Crystal	Space group	Theory	Result
rhombohedral Ca$_2$Rh$_3$Ni	R$\bar{3}$m	DFT (PBEsol)	unit cell volume (hexagonal axes) 298.2 Å³; number of atoms in the cell 18; volume per atom 16.57 Å³
tetragonal In$_3$PAs$_2$	I$\bar{4}$m2	DFT (r2SCAN)	unit-cell volume 330.5 Å³; number of atoms in the cell 12
orthorhombic Ba$_3$Sb$_4$	Fdd2	r2SCAN+rVV10	unit cell volume 2214 Å³; number of formula units Z 8
triclinic ScSbS$_4$	P$\bar{1}$	r2SCAN+rVV10	cell volume V (12 atoms) 289.3 Å³